DFT results

formula	space group	functional	volume of the conventional unit cell (16 atoms) [Å³]
GeN4SnZn2	Pc, No. 7	r2SCAN+rVV10	196.5